r2SCAN meta-GGA gives tetragonal In4AlN5 (I4/mmm) a conventional cell volume of 238.4 Å³, a number of formula units Z of 2 and a volume per atom of 11.92 Å³.

r2SCAN+rVV10 predicts that monoclinic C4H3BrN2O (P2_1/c) has a conventional cell volume of 493.2 Å³, a number of formula units Z of 4 and a volume per atom of 11.21 Å³.

r2SCAN+rVV10 predicts that monoclinic Li3AmBr6 (C2) has a conventional cell volume (20 atoms) of 525.0 Å³.

r2SCAN meta-GGA predicts that cubic Pt4SeS3 (Pm-3m) has a conventional cell volume of 131.3 Å³ and a number of atoms in the cell of 8.

r2SCAN meta-GGA gives tetragonal LaCr4C4 (I4/m) a conventional cell volume of 207.9 Å³, a number of atoms in the cell of 18 and a volume per atom of 11.55 Å³.

rev-vdW-DF2 gives monoclinic Li2PbBr4 (C2/m) a conventional cell volume of 411.4 Å³ and a number of atoms in the cell of 14.

PBEsol+D3(BJ) gives monoclinic NaLiZnSiSe4 (Pc) a conventional cell volume (16 atoms) of 375.7 Å³.

HSE12s+SOC gives cubic HfCu3S4 (P-43m) a conventional cell volume (Z = 1) of 182.9 Å³.